Os(0001) on ZnO(10−10) (wurtzite structure); r²SCAN+rVV10 (remark: this method failed a lab check: a work of adhesion's change between two substrates); interface separation energy: 1.85 J m⁻²; adhesion energy W<sub>ad</sub> (capped at twice the metal's surface energy): 1.85 J m⁻²; contact angle (CA): 120 deg
MgHfN2 (I41/amd); r²SCAN's bands fitted to HSE06's (with spin-orbit coupling); bandgap of the input band structure (HSE06 with SOC): 1.73 eV